DFT results

pyrophanite (manganese metatitanate) by spin-polarised G0W0 from HSE06 (with r²SCAN+U's spin-orbit coupling added) → conduction band edge spin splitting (HSE06+G0W0 with SOC) 0.00 eV, E_g (HSE06+G0W0+SOC) 4.21 eV, separation between the CBM and the lowest empty d state in spin-orbit-corrected one-shot GW starting from HSE06 0.00 eV